Simulation summary

Sn2Ge7CSi2 in P1 by DFT (r2SCAN) → mass density 5.154 g/cm³, average nearest-neighbour interatomic distance 2.257 angstrom, cell length a 6.838 angstrom, b lattice parameter 6.839 angstrom, c-axis length 6.848 angstrom, mean separation ⟨d⟩ between germanium and its 4 closest neighbors 2.453 angstrom